Simulation summary

PBE run on SrPd2P2 (I4/mmm), (110) surface finished: surface energy = 0.76 J/m²